Calculated properties

Crystal & Symmetry & Method & Result \\
\hline
MoW & No. 227 & LDA & unit cell volume 243.7 Å³; number of formula units Z 8; volume per atom 15.23 Å³ \\
tellane & No. 11 & r2SCAN+rVV10 & conventional cell volume (6 atoms) 115.4 Å³ \\
Tl3Pd2 & No. 164 & PET-OMat-S (machine-learned potential) & unit-cell volume 115.5 Å³; number of formula units Z 1 \\
AlB2PAs2 & No. 44 & r2SCAN & volume of the conventional unit cell 189.4 Å³; number of formula units Z 2 \\
AlGaInN3 & No. 156 & PBE+D3 & cell volume V (Z = 2) 151.7 Å³ \\
Mn2La3As2F7 & No. 99 & r2SCAN+U & volume of the conventional unit cell 282.4 Å³; number of formula units Z 1 \\
Hg2LiKCl6 & No. 148 & r2SCAN+rVV10 & unit-cell volume (hexagonal axes) 834.9 Å³; number of formula units Z 3 \\
titanium disilicide & No. 139 & LAK & unit cell volume 85.14 Å³; number of atoms in the cell 6 \\